| Formula | Space group | Method | Unit cell volume (10 atoms) [Å³] |
|---|---|---|---|
| Zr₂NiAsP | P6₃/mmc | MACE-MPA-0 (machine-learned potential) | 168.3 |